DFT results

optB88-vdW predicts that L1₂-ordered Pt3Ag has a unit cell volume (Z = 1) of 64.66 Å³.
HSE06 hybrid DFT gives PbMg2CdZn2Se6 (space group Cm) a volume of the conventional unit cell of 638.8 Å³ and a number of atoms in the cell of 24.
DFT-LDA gives zinc-blende ZnS a conventional cell volume of 149.6 Å³, a number of formula units Z of 4 and a volume per atom of 18.71 Å³.
SevenNet-0 (machine-learned potential) predicts that YScAu2Ga2 (space group P-3m1) has a cell volume V of 118.6 Å³ and a number of atoms in the cell of 6.
rVV10 predicts that ScPd2Zn (space group P4/mmm) has a volume of the conventional unit cell (4 atoms) of 65.90 Å³.
PET-OMat-S (machine-learned potential) gives Fe3CoPd2 (space group P2/m) a unit cell volume (6 atoms) of 78.56 Å³ and a volume per atom of 13.09 Å³.
DFT (PBEsol) predicts that ZrPt5Co2 (space group I4/mmm, No. 139) has a unit cell volume of 232.1 Å³, a number of formula units Z of 2 and a volume per atom of 14.51 Å³.
r2SCAN meta-GGA gives Ba2TiTaO6 (space group Fm-3m) a volume of the unit cell of 533.0 Å³ and a number of atoms in the cell of 40.
MS0 gives Ag2HgSnS3Se (space group Pm, No. 6) a unit cell volume of 419.8 Å³ and a number of atoms in the cell of 16.
DFT-LDA predicts that MgSiSe3 (space group R-3, No. 148) has a cell volume (hexagonal axes) of 628.5 Å³ and a number of formula units Z of 6.
DFT (PBE) gives PbHfO3 (space group P4mm, No. 99) a unit cell volume of 73.43 Å³ and a number of formula units Z of 1.
r2SCAN meta-GGA gives KLaHf2O6 (space group I-42m) (remark: doubtful) a cell volume of 270.2 Å³ and a number of formula units Z of 2.
r2SCAN+rVV10 gives InSbSiSe5 (space group P-1, No. 2) a conventional cell volume of 442.9 Å³ and a number of formula units Z of 2.
r2SCAN meta-GGA gives MgLi2SiTe4 (space group I-42m, No. 121) a volume of the conventional unit cell (16 atoms) of 486.0 Å³ and a volume per atom of 30.37 Å³.
r2SCAN meta-GGA predicts that MnCo3 (space group P-6m2, No. 187) (remark: doubtful) has a unit cell volume of 46.43 Å³ and a number of formula units Z of 1.
r2SCAN meta-GGA predicts that Li2Ba2B15 (space group P4/mmm, No. 123) has a volume of the unit cell (Z = 2) of 389.5 Å³.
DFT (PBEsol) predicts that Al2PAs (space group P-4m2, No. 115) has a unit-cell volume of 86.81 Å³ and a number of formula units Z of 1.
r2SCAN meta-GGA gives CoSn3Ge8Te12 (space group P1, No. 1) a unit cell volume (Z = 1) of 698.6 Å³.
DFT-LDA predicts that ZrV3 (space group Fm-3m, No. 225) has a conventional cell volume of 232.3 Å³ and a number of atoms in the cell of 16.
AM05 gives ZnGeN2 (space group Pmn21, No. 31) a unit-cell volume of 93.07 Å³, a number of atoms in the cell of 8 and a volume per atom of 11.63 Å³.
DFT (PBEsol) gives NaLaSn2O6 (space group I-42m, No. 121) a volume of the conventional unit cell (20 atoms) of 257.5 Å³.
MACE-MPA-0 (machine-learned potential) predicts that Pb2ScNbO6 (space group Amm2, No. 38) has a conventional cell volume of 290.8 Å³ and a number of formula units Z of 2.
DFT-LDA predicts that YB6 (space group Pm-3m) has a unit cell volume of 65.88 Å³ and a number of formula units Z of 1.
r2SCAN meta-GGA predicts that YCoBN (space group P4/nmm, No. 129) has a unit cell volume of 89.52 Å³ and a number of atoms in the cell of 8.
MACE-MPA-0 (machine-learned potential) gives ordered Cs0.5Rb0.5S (space group Imm2, No. 44) a unit cell volume of 329.6 Å³ and a number of atoms in the cell of 8.
SevenNet-0 (machine-learned potential) predicts that Ba2AgAuBi2 (space group P-6m2, No. 187) has a unit cell volume (Z = 1) of 205.3 Å³ and a volume per atom of 34.21 Å³.
WC gives Ga3AlSbP2N (space group Pmm2, No. 25) a unit cell volume of 153.6 Å³ and a number of atoms in the cell of 8.
r2SCANh predicts that ordered Sn0.6Si0.3Ge0.1 (space group R3m, No. 160) has a unit cell volume (hexagonal axes) of 862.7 Å³, a number of atoms in the cell of 30 and a volume per atom of 28.76 Å³.
r2SCAN meta-GGA predicts that SbOF (space group Aem2, No. 39) has a volume of the conventional unit cell of 216.5 Å³ and a number of formula units Z of 4.
HSE06 hybrid DFT gives MgNi2 (space group Pnma) a volume of the conventional unit cell (Z = 4) of 148.6 Å³ and a volume per atom of 12.38 Å³.
DFT (PBEsol) gives Rb2MoCl4Br2 (space group I4/mmm) a conventional cell volume of 513.2 Å³, a number of formula units Z of 2 and a volume per atom of 28.51 Å³.
r2SCAN meta-GGA gives Pt4GaSn (space group P4/mmm, No. 123) a unit cell volume of 107.6 Å³ and a number of formula units Z of 1.